{"compound": "Ru6Al2GaB6", "space_group": "C2/m, #12", "method": "SevenNet-0 (machine-learned potential)", "remark": "doubtful: it relaxed to a cell whose proportions differ from the given one's by over 8%", "formation energy [eV atom⁻¹]": -0.37}
{"compound": "Hf2MoFe3", "space_group": "R-3m, #166", "method": "r2SCAN + spin-orbit coupling", "Fe orbital moment for magnetization along the a axis [μ_B]": 0.043}